First-principles data

When HfAg4F10 (I4/m) is calculated with DFT (r2SCAN) (remark: has imaginary modes; may be too low, without LO-TO splitting), the highest phonon frequency ω_max is 526 cm-1. We ran DFT (r2SCAN) on InAuZr6 (P4/mmm) and found that its Zr 4d PDOS at E_F (states/eV/Zr atom) is 0.97, its Au 5d PDOS at E_F (states/eV/Au atom) is 0.14, its In 5s PDOS at E_F (states/eV/In atom) is 0.013 and its In 5p PDOS at E_F (states/eV/In atom) is 0.15.